Calculated properties

orthorhombic La2Mg4CoCu (space group Amm2) by r²SCAN => formation energy relative to the convex hull 53 meV/atom, atomization energy per atom 3.00 eV per atom, total DOS at the Fermi energy 0.52 per eV per atom, γ_bare 9.76 mJ/(mol K²), ρ_calc 4.50 g/cm³
orthorhombic Ba3Mg4In4 (space group Immm) by r²SCAN => formation energy relative to the convex hull 36 meV/atom, atomization energy per atom 2.45 eV per atom, total DOS at the Fermi energy 0.50 per eV per atom, γ_bare 13.0 mJ/(mol K²), ρ_calc 4.58 g/cm³
cubic Y4PdGa12 (space group Im-3m) by r²SCAN => formation energy relative to the convex hull 0.0 meV/atom, atomization energy per atom 3.86 eV per atom, total DOS at the Fermi energy 0.19 per eV per atom, γ_bare 7.5 mJ/(mol K²), ρ_calc 6.83 g/cm³
tetragonal BaAg2In2 (space group I4/mmm) by r²SCAN => formation energy relative to the convex hull 53 meV/atom, atomization energy per atom 2.86 eV per atom, total DOS at the Fermi energy 0.56 per eV per atom, γ_bare 6.55 mJ/(mol K²), ρ_calc 7.16 g/cm³
rhombohedral YIrAl4Ge2 (space group R-3m) by r²SCAN => formation energy relative to the convex hull 0.0 meV/atom, atomization energy per atom 4.86 eV per atom, total DOS at the Fermi energy 0.24 per eV per atom, γ_bare 4.56 mJ/(mol K²), ρ_calc 5.77 g/cm³, ΔEf with SOC -0.687 eV per atom
orthorhombic LaPdZn (space group Pnma) by r²SCAN => formation energy relative to the convex hull 0.0 meV/atom, atomization energy per atom 3.89 eV per atom, total DOS at the Fermi energy 0.75 per eV per atom, γ_bare 5.31 mJ/(mol K²), ρ_calc 7.99 g/cm³
orthorhombic Sr2Zn5In (space group Cmcm) by r²SCAN => formation energy relative to the convex hull 56 meV/atom, atomization energy per atom 1.95 eV per atom, total DOS at the Fermi energy 0.54 per eV per atom, γ_bare 10.16 mJ/(mol K²), ρ_calc 5.66 g/cm³
tetragonal Zr4TaGa3 (space group I4/mcm) by r²SCAN => formation energy relative to the convex hull 8 meV/atom, atomization energy per atom 5.47 eV per atom, total DOS at the Fermi energy 0.65 per eV per atom, γ_bare 12.32 mJ/(mol K²), ρ_calc 8.12 g/cm³, ΔEf with SOC -0.562 eV per atom
tetragonal Nb2Pd9Al (space group P4/mmm) by r²SCAN => formation energy relative to the convex hull 45 meV/atom, atomization energy per atom 4.92 eV per atom, total DOS at the Fermi energy 0.69 per eV per atom, γ_bare 19.4 mJ/(mol K²), ρ_calc 10.77 g/cm³
tetragonal Fe2Al (space group I4/mmm) by r²SCAN => formation energy relative to the convex hull 27 meV/atom, atomization energy per atom 4.51 eV per atom, total DOS at the Fermi energy 0.41 per eV per atom, γ_bare 2.88 mJ/(mol K²), ρ_calc 6.19 g/cm³
monoclinic Rh2Sn5 (space group C2/c) by r²SCAN => formation energy relative to the convex hull 92 meV/atom, atomization energy per atom 4.14 eV per atom, total DOS at the Fermi energy 0.41 per eV per atom, γ_bare 6.86 mJ/(mol K²), ρ_calc 8.80 g/cm³, ΔEf with SOC -0.252 eV per atom
tetragonal Sc2MgInC (space group P4/mmm) by r²SCAN => formation energy relative to the convex hull 59 meV/atom, atomization energy per atom 4.47 eV per atom, total DOS at the Fermi energy 0.50 per eV per atom, γ_bare 5.85 mJ/(mol K²), ρ_calc 4.37 g/cm³
6H-BaFeO3 (space group P63/mmc) by r2SCAN+U => formation energy relative to the convex hull 21 meV/atom, total DOS at the Fermi energy 0.21 per eV per atom, γ_bare 2.45 mJ/(mol K²), ρ_calc 6.24 g/cm³ [observed: BaFeO3 (perovskite type): density = 6.303 g/cm³ (X-ray cell volume)]
tetragonal MoNi9Ge2 (space group P4/mmm) by r²SCAN => formation energy relative to the convex hull 40 meV/atom, atomization energy per atom 4.75 eV per atom, total DOS at the Fermi energy 0.79 per eV per atom, γ_bare 22.3 mJ/(mol K²), ρ_calc 9.48 g/cm³
tetragonal SrRh2Si2 (space group I4/mmm) by r²SCAN => formation energy relative to the convex hull 0.0 meV/atom, atomization energy per atom 5.39 eV per atom, total DOS at the Fermi energy 0.26 per eV per atom, γ_bare 3.10 mJ/(mol K²), ρ_calc 6.46 g/cm³
rhombohedral CoPd2Ag (space group R3m) by r²SCAN => formation energy relative to the convex hull 83 meV/atom, atomization energy per atom 3.91 eV per atom, total DOS at the Fermi energy 0.78 per eV per atom, γ_bare 7.32 mJ/(mol K²), ρ_calc 10.74 g/cm³
rhombohedral Nb3W2Mo2 (space group R-3m) by r²SCAN => formation energy relative to the convex hull 15 meV/atom, atomization energy per atom 6.73 eV per atom, total DOS at the Fermi energy 0.47 per eV per atom, γ_bare 7.70 mJ/(mol K²), ρ_calc 12.02 g/cm³, ΔEf with SOC -0.081 eV per atom
La2Rh4GaP3 (space group P-4m2) by r²SCAN => formation energy relative to the convex hull 64 meV/atom, atomization energy per atom 5.41 eV per atom, total DOS at the Fermi energy 0.68 per eV per atom, γ_bare 16.1 mJ/(mol K²), ρ_calc 8.22 g/cm³
monoclinic Pd2VSe3 (space group P21/m) by r2SCAN+rVV10 => formation energy relative to the convex hull 180 meV/atom, atomization energy per atom 4.11 eV per atom, total DOS at the Fermi energy 0.60 per eV per atom, γ_bare 8.46 mJ/(mol K²), ρ_calc 7.07 g/cm³
La2CuTe (space group Cmcm) by r2SCAN+rVV10 => formation energy relative to the convex hull 87 meV/atom, atomization energy per atom 4.68 eV per atom, total DOS at the Fermi energy 0.63 per eV per atom, γ_bare 5.96 mJ/(mol K²), ρ_calc 6.67 g/cm³, ΔEf with SOC -0.905 eV per atom
monoclinic LaRuGeSi (space group P21/m) by r²SCAN => formation energy relative to the convex hull 0.0 meV/atom, atomization energy per atom 5.60 eV per atom, total DOS at the Fermi energy 0.38 per eV per atom, γ_bare 3.64 mJ/(mol K²), ρ_calc 7.18 g/cm³
hexagonal La7Pt5In6Ge3 (space group P-6) by r²SCAN => formation energy relative to the convex hull 0.0 meV/atom, atomization energy per atom 4.94 eV per atom, total DOS at the Fermi energy 0.47 per eV per atom, γ_bare 23.1 mJ/(mol K²), ρ_calc 9.17 g/cm³, ΔEf with SOC -1.032 eV per atom
tetragonal MnPd12Sn3 (space group P4/mmm) by r²SCAN => formation energy relative to the convex hull 11 meV/atom, atomization energy per atom 4.34 eV per atom, total DOS at the Fermi energy 0.50 per eV per atom, γ_bare 18.9 mJ/(mol K²), ρ_calc 11.13 g/cm³, ΔEf with SOC -0.450 eV per atom
orthorhombic Sc2Ru3Ga3 (space group Pmmm) by r²SCAN => formation energy relative to the convex hull 100 meV/atom, atomization energy per atom 4.93 eV per atom, total DOS at the Fermi energy 0.47 per eV per atom, γ_bare 8.80 mJ/(mol K²), ρ_calc 8.17 g/cm³
cubic La4Pd12Zn (space group Im-3m) by r²SCAN => formation energy relative to the convex hull 0.0 meV/atom, atomization energy per atom 4.75 eV per atom, total DOS at the Fermi energy 0.14 per eV per atom, γ_bare 5.4 mJ/(mol K²), ρ_calc 9.96 g/cm³
tetragonal TiGa2Al (space group I-4m2) by r²SCAN => formation energy relative to the convex hull 0.0 meV/atom, atomization energy per atom 3.92 eV per atom, total DOS at the Fermi energy 0.34 per eV per atom, γ_bare 3.20 mJ/(mol K²), ρ_calc 5.75 g/cm³
monoclinic Zr3Co2Ge4 (space group C2/m) by r²SCAN => formation energy relative to the convex hull 30 meV/atom, atomization energy per atom 5.30 eV per atom, total DOS at the Fermi energy 0.26 per eV per atom, γ_bare 5.40 mJ/(mol K²), ρ_calc 7.66 g/cm³
tetragonal Ca2Ni7ZnAs3 (space group I-4m2) by r²SCAN => formation energy relative to the convex hull 28 meV/atom, atomization energy per atom 4.12 eV per atom, total DOS at the Fermi energy 0.55 per eV per atom, γ_bare 16.9 mJ/(mol K²), ρ_calc 6.72 g/cm³
tetragonal Y2Pt4Al3Si (space group P-4m2) by r²SCAN => formation energy relative to the convex hull 28 meV/atom, atomization energy per atom 5.84 eV per atom, total DOS at the Fermi energy 0.33 per eV per atom, γ_bare 7.7 mJ/(mol K²), ρ_calc 9.92 g/cm³, ΔEf with SOC -1.184 eV per atom
orthorhombic Sr2BiF8 (space group Immm) by r²SCAN => formation energy relative to the convex hull 78 meV/atom, atomization energy per atom 4.45 eV per atom, total DOS at the Fermi energy 0.26 per eV per atom, γ_bare 6.8 mJ/(mol K²), ρ_calc 5.81 g/cm³, ΔEf with SOC -3.227 eV per atom
Mg3PdGa12 (space group P4/mmm) by r²SCAN => formation energy relative to the convex hull 113 meV/atom, atomization energy per atom 2.77 eV per atom, total DOS at the Fermi energy 0.38 per eV per atom, γ_bare 14.2 mJ/(mol K²), ρ_calc 6.09 g/cm³
orthorhombic Mg3NiRh2 (space group Cmmm) by r²SCAN => formation energy relative to the convex hull 15 meV/atom, atomization energy per atom 3.81 eV per atom, total DOS at the Fermi energy 0.41 per eV per atom, γ_bare 5.82 mJ/(mol K²), ρ_calc 6.47 g/cm³